DFT results

Crystal	Space group	Method	Barrier to sliding [meV/Å²]	Barrier to sliding, at the harder gap if there are two [meV/Å²]
alpha-gallium germanium telluride	-	r²SCAN+rVV10	1.80	1.80
triclinic AlMnCl6	P1	r²SCAN+rVV10	1.04	1.04